- Mg2KRb2F7 in I4/mmm: DFT (r2SCAN) electrons per atom (filled shells, Rb 4p) 6.0, band centre from the valence band top (filled shells, Rb 4p) -6.91 eV, electrons per atom (filled shells, K 3p) 6.0, band centre from the valence band top (filled shells, K 3p) -9.24 eV, electrons per atom (filled shells, F 2p) 5.8, band centre from the valence band top (filled shells, F 2p) -1.00 eV
- Sn<sub>3</sub>O<sub>4</sub>F<sub>4</sub> in P2<sub>1</sub>/c, #14: DD-RSH-CAM with spin-orbit coupling theoretical excess of the least direct gap over the band gap by DD-RSH-CAM 0.00 eV
- cubic AlP(110) on top of cubic BAs(110): r²SCAN+rVV10 with HSE06 band edges valence offset (film less substrate) -1.10 eV, conduction offset (film less substrate) -0.591 eV
- CrCs<sub>2</sub>ClBr<sub>5</sub> in I4mm, #107: DFT (r2SCAN) volume 33.3 Å³/atom
- NbCaF<sub>6</sub> in C2/m, #12: DFT (r2SCAN) Curie temperature 0.85 K, mean field temperature 1.2 K, Curie Weiss temperature 1.2 K, magnon bandwidth 1.1 meV, spin wave stiffness 2.6 meV Å², exchange stiffness 0.01 pJ/m
- GaNi<sub>4</sub>Y<sub>4</sub> in C2/m, #12: DFT (r2SCAN) states at the Fermi level 0.72 per eV per atom
- Ca<sub>3</sub>SrBr<sub>8</sub> in R-3m, #166: hybrid DFT (HSE06) theoretical band gap 5.67 eV
- cubic CdTe(110) on top of pyrochlore La<sub>2</sub>Zr<sub>2</sub>O<sub>7</sub>(110): r²SCAN+rVV10 with HSE06 band edges valence offset (film less substrate) 2.44 eV, conduction offset (film less substrate) -1.82 eV
- Ho<sub>2</sub>(C<sub>2</sub>O<sub>4</sub>)(HPO<sub>3</sub>)<sub>2</sub>·4H<sub>2</sub>O in P-1, #2: DFT (r2SCAN) elastic constant (C24) 8.9 GPa, elastic constant (C25) 2.8 GPa, elastic constant (C26) -15.2 GPa, elastic constant (C34) 7.7 GPa, elastic constant (C35) 13.6 GPa, elastic constant (C36) -3.3 GPa
- Ag<sub>3</sub>BaAs<sub>2</sub> in C2/m, #12: DFT (r2SCAN) bulk modulus 63 GPa
- CsLi2SbI6 in R-3: r²SCAN + SOC r2SCAN gap with the coupling 2.55 eV
- Zr3Tc2Au in P4/mmm: DFT (r2SCAN) plasma frequency 4.64 eV, rms Fermi velocity 4.83 ×10⁵ m/s, resistivity times mean free path 11.7 ×10⁻¹⁶ Ω m², lowest plasma frequency 4.43 eV, highest plasma frequency 5.03 eV, resistivity times mean free path along best axis 10.0 ×10⁻¹⁶ Ω m²